Computed values

In<sub>4</sub>Al<sub>2</sub>P<sub>3</sub>Sb<sub>3</sub> in No. 156, uniaxial [11-20] strain of -1.6% / MACE-MPA-0 (machine-learned potential) / lowest optical phonon at the zone centre (negative if imaginary) 25.43 cm⁻¹
Nd2Fe2Si2C in C2/m / DFT-r2SCAN (remark: With all its spins parallel, the crystal lies 72 meV per spin above this order in r2SCAN, which is far less than in the model. So its spins don't follow the model, and none of these values can be relied on) / Curie Weiss temperature without 4f moments -895 K
Cs<sub>3</sub>AgF<sub>4</sub> in No. 71, (100) slab, slab thickness = 10.1 Å / DFT-HSE06 / surface ionization energy 4.28 eV
Sr<sub>2</sub>Au<sub>2</sub>Bi in No. 127 / DFT-HSE06 / theoretical band gap 0.00 eV
Y2CoNiSe6 in R-3 / DFT-PBEsol / elastic Debye temperature 268.1 K
Y<sub>2</sub>Mg<sub>2</sub>Cu<sub>15</sub> in No. 166 / DFT-r2SCAN / states at the Fermi level per eV per atom of its element (Y 4d) 1.34 / states at the Fermi level per eV per atom of its element (Cu 3d) 0.13
InAs/In<sub>0.125</sub>Ga<sub>0.875</sub>As<sub>0.3125</sub>Sb<sub>0.6875</sub> heterojunction on GaSb(001) / HSE06 + spin-orbit coupling / electron barrier from the first layer into the second 0.536 eV / hole barrier from the first layer into the second -0.497 eV / theoretical first layer's gap 0.263 eV / theoretical second layer's gap 0.302 eV
Na4MgNp3N8 in R-3m / DFT-r2SCAN / effective density of valence states at 300 K 7.2e+20 per cm³ / distance to the next valence band of its spin 0.06 eV / distance to the valence top of the other spin 0.10 eV
fluorite-type SrCl2 in Fm-3m / DFT (LDA) (remark: of the electrons alone, at long wavelengths) / refractive index 1.77 / birefringence 0.000; vs expt.: refractive index 1.65 (at 589 nm)
CaCl<sub>2</sub>·6H<sub>2</sub>O in No. 150, p-type transport / HSE06 + spin-orbit coupling / Seebeck coefficient at 300 K (doping 1e+18 per cm³) 701 μV/K / Seebeck coefficient at 300 K (doping 1e+19 per cm³) 502 μV/K / Seebeck coefficient at 300 K (doping 1e+20 per cm³) 306 μV/K / Seebeck coefficient at 300 K (doping 1e+21 per cm³) 124 μV/K
Mg2Ir3PtGe4 in P-4m2 / DFT-r2SCAN / absorption of a small sphere in water (400 to 700 nm) 17 μm²/μm³ / absorption of a small sphere in water (700 to 1350 nm) 6.0 μm²/μm³
Nb<sub>2</sub>V<sub>3</sub>Cr in No. 166 / DFT-r2SCAN / plasma frequency 3.02 eV / rms Fermi velocity 2.84 ×10⁵ m/s / resistivity times mean free path 18.9 ×10⁻¹⁶ Ω m² / lowest plasma frequency 2.79 eV / highest plasma frequency 3.44 eV / resistivity times mean free path along best axis 14.9 ×10⁻¹⁶ Ω m²